Calculated properties

Task: estimate the DFT (PBEsol) result for Hf2N2Te (P63/mmc).
Answer: wavenumber of the lowest-lying optical phonon at the Brillouin zone centre (negative if imaginary) 50.34 cm⁻¹

Q: What does DFT (r2SCAN) give for CuGaHfSe₃ (Cmcm)?
A: The magnitude of CQ(Cu) is 3.48 MHz, the position of the highest-frequency peak in the copper NQR spectrum is 1.76 MHz, the EFG Vzz (Hf) is 7.98 ×10²¹ V/m², the asymmetry parameter of the electric field gradient at Hf is 0.59, the magnitude of CQ(Hf) is 650 MHz and the position of the highest-frequency peak in the hafnium NQR spectrum is 134 MHz.

Task: estimate the r2SCAN+rVV10 result for amorphous Nb71Bi29 oxide (remark: a learned potential made the glass).
Answer: specific mass 5.54 g/cm³

Q: What does DFT (r2SCAN) give for FeRh₂Zr₅ (Pbam)?
A: The unscreened Drude plasma energy is 2.25 eV, the unscreened plasma energy (minimum over polarisation directions) is 1.91 eV, the first (lowest) plasmon energy is 15.23 eV, the solar absorptance αs (opaque) is 41 %, the visible transmittance T_vis at a film thickness of 10 nm is 18 % and the spectral extent of optical hyperbolicity is 0.00 eV.

Q: What does r2SCAN+rVV10 give for a self-trapped electron in Ag2CdGeTeSe3 (Cm) (remark: no self-trapped carrier was found)?
A: The polaron stabilization energy is 0.00 eV.

Q: What does r2SCAN+U give for BaO₃V (Cm)?
A: The C46 is 6.0 GPa.

Q: What does r2SCAN+rVV10 give for CrP₂S₆ (R3) (600 K)?
A: The median mean free path of heat-carrying phonons is 26 nm, the κ-weighted median phonon speed is 2.9 km s⁻¹ and the median phonon scattering time for heat-carrying modes is 7.7 ps.

Q: What does DFT (r2SCAN) give for Co₂Fe₁₅Nd₂ (R3̄m)?
A: The mean atomic volume is 14 Å³/atom.

Task: estimate the r2SCAN+rVV10 with HSE06 band edges result for interstitial H in InS (R3m) (optimal growth conditions for forming the defect).
Answer: defect formation energy of the +1 charge state for EF at the valence band edge 0.62 eV, defect formation energy of the 0 charge state for EF at the valence band edge 2.20 eV and defect formation energy of the -1 charge state for EF at the valence band edge 2.90 eV

Task: estimate the DFT (r2SCAN) result for Cu₄GaPd₇ (P3̄m1).
Answer: interband contribution to ε2 at 3 eV 9.5 and interband contribution to ε2 at 5 eV 5.6

As measured, O (solid) has a cohesive energy of 2.6 eV per atom (0 K). As measured, O2 (solid, Pm-3n) has a density of 1.3587 g/cm³ (54.361 K, solid at triple point).
Task: estimate the r2SCAN+rVV10 result for O (P42/mnm).
Answer: energy above the ground-state hull 0.0 meV/atom, cohesion energy 2.93 eV atom⁻¹ and volumetric mass density 1.78 g/cm³

Task: estimate the hybrid DFT (HSE06) result for ordered Hg₀.₅Zn₀.₅Se (Cm) (+1.5% [112̄0] uniaxial strain, lateral dimensions fixed).
Answer: computed direct band gap 0.693 eV, strain energy 1.465 meV/atom and longitudinal stress in uniaxial tension (+) or compression (−) 1.315 GPa

Q: What does DFT (r2SCAN) give for CaO₄RuSr (I4mm)?
A: The mean Bader basin volume V_Bader of Sr is 15.9 Å^3, the mean Bader basin volume V_Bader of Ca is 12.5 Å^3, the mean Bader basin volume V_Bader of Ru is 10.0 Å^3 and the mean Bader basin volume V_Bader of O is 13.4 Å^3.

Q: What does DFT (r2SCAN) give for PdRu₂Sc₈ (Imm2)?
A: The spectral reflectance R(λ) at 450 nm is 48 %, the spectral reflectance R(λ) at 550 nm is 49 %, the spectral reflectance R(λ) at 633 nm is 50 % and the spectral reflectance R(λ) at 650 nm is 51 %.

Task: estimate the rVV10 result for Br₆TiV (P3̄1m).
Answer: mean atomic volume 28 Å³/atom

Task: estimate the r2SCAN with HSE06 band edges result for F at the O position in GeO₄Ti (P2₁/c) (atomic position 4e: 0.16, 0.19, 0.36) (remark: further charges may be stable).
Answer: (+/0) donor level above the valence band 2.92 eV and (+/0) donor level below the conduction band 0.30 eV